PBEsol+DMFT predicts that Al5TaTi2 (space group Pmmm) has an electronic heat capacity coefficient γ of 8.560 mJ/(mol K²). PBEsol+DMFT gives the (110) facet of Al5Co4Pt (space group P4/mmm) (4.0-Å-thick slab) an electronic heat capacity coefficient γ of 56.10 mJ/(mol K²). r2SCAN predicts that Pd4SiSr (space group Pmma) has an energy above hull of 112 meV/atom, a cohesive energy of 4.42 eV/atom, a states at Fermi level of 0.33 per eV per atom, an unenhanced Sommerfeld coefficient of 4.68 mJ/(mol K²) and a density of 8.32 g/cm³. r2SCAN predicts that AgCa2Ga2 (space group C2/m) has an energy above hull of 32 meV/atom, a cohesive energy of 3.00 eV/atom, a states at Fermi level of 0.51 per eV per atom, an unenhanced Sommerfeld coefficient of 6.00 mJ/(mol K²) and a density of 4.59 g/cm³. r2SCAN predicts that YO(OH) (space group P21/m) has an isochoric heat capacity (50 K) of 7.6 J/(mol K), an isochoric heat capacity (100 K) of 26.4 J/(mol K), an isochoric heat capacity (200 K) of 55.6 J/(mol K), an isochoric heat capacity (298 K) of 70.4 J/(mol K), an isochoric heat capacity (600 K) of 85.2 J/(mol K) and an isochoric heat capacity (1000 K) of 90.0 J/(mol K). r2SCAN gives FeLa4Si (space group P-1) an energy above hull of 104 meV/atom, a cohesive energy of 4.37 eV/atom, a states at Fermi level of 0.93 per eV per atom, an unenhanced Sommerfeld coefficient of 13.20 mJ/(mol K²) and a density of 6.00 g/cm³. r²SCAN+rVV10 gives amorphous SnO2-Ga2O3-In2O3 (22.2 mol% Ga2O3 and 4.4 mol% In2O3, balance SnO2) (remark: a learned potential made the glass) a vibrational entropy at 300 K of 2.33 k_B per atom and a zero-point energy of 69.4 meV/atom. r²SCAN+U, quasi-harmonic to first order, at constant pressure, with the electrons' part, if any gives OV (space group Pmmn) a heat capacity at constant pressure at 300 K by r2SCAN+U of 39.8 J/(mol K). When OV (Fm-3m) is measured, the heat capacity is 10.86 cal/(mol K) (298 K). r2SCAN gives As4Mg5Sr (space group P-3m1) a lowest optical phonon at the zone centre (negative if imaginary) of 62.55 cm⁻¹, a mean linear thermal expansion coefficient at 300 K of 15.54 10⁻⁶/K, a mean Grüneisen parameter at 300 K of 1.552, a heat capacity at constant pressure at 300 K of 237.0 J/(mol K) and an entropy at 298.15 K of 323.1 J/(mol K). r2SCAN predicts that Sc6HfIn5 (space group Immm) has an energy above hull of 58 meV/atom, a cohesive energy of 3.98 eV/atom, a states at Fermi level of 0.69 per eV per atom, an unenhanced Sommerfeld coefficient of 19.6 mJ/(mol K²), a density of 6.28 g/cm³ and a formation energy with spin-orbit coupling of -0.436 eV/atom. r2SCAN gives Ga2Ni2Y (space group P4/nmm) an energy above hull of 22 meV/atom, a cohesive energy of 4.42 eV/atom, a states at Fermi level of 0.63 per eV per atom, an unenhanced Sommerfeld coefficient of 7.40 mJ/(mol K²) and a density of 7.18 g/cm³. r2SCAN gives Sc5NS4 (space group I4/m) an energy above hull of 80 meV/atom, a cohesive energy of 5.73 eV/atom, a states at Fermi level of 0.49 per eV per atom, an unenhanced Sommerfeld coefficient of 11.4 mJ/(mol K²) and a density of 3.69 g/cm³.